Simulation summary

Rh2AuZn3 [Cmmm] / r2SCAN meta-GGA / states at the Fermi level: 0.17 per eV per atom
SrRu$_2$Ga$_2$B [P4/mmm, #123] / r2SCAN meta-GGA / states at the Fermi level: 0.36 per eV per atom
Rh$_2$Pt$_6$Cu [C2/m, #12] / r2SCAN meta-GGA / states at the Fermi level: 1.15 per eV per atom
La$_3$Ni$_4$ [Immm, #71] / r2SCAN meta-GGA / states at the Fermi level: 0.82 per eV per atom
Pt2NiSn [I4/mmm] / r2SCAN meta-GGA / states at the Fermi level: 0.45 per eV per atom
LiAgRuBr$_6$ [P$\bar{3}$1c, #163] / r2SCAN+rVV10 / states at the Fermi level: 0.35 per eV per atom
Zr$_3$PN$_6$ [Cmc2$_1$, #36] / r2SCAN meta-GGA / states at the Fermi level: 0.11 per eV per atom
LaMgPt$_2$Zn$_2$ [P$\bar{3}$m1, #164] / r2SCAN meta-GGA / states at the Fermi level: 0.30 per eV per atom
NbV4W3 [Pmmm] / r2SCAN meta-GGA / states at the Fermi level: 1.09 per eV per atom
Ni2PdNpO8 [Cmmm] / r2SCAN+U / states at the Fermi level: 0.16 per eV per atom
Ca$_2$IrCu$_3$Ge$_4$ [P$\bar{4}$m2, #115] / r2SCAN meta-GGA / states at the Fermi level: 0.36 per eV per atom
BaPd$_5$Sn$_3$ [Cmcm, #63] / r2SCAN meta-GGA / states at the Fermi level: 0.40 per eV per atom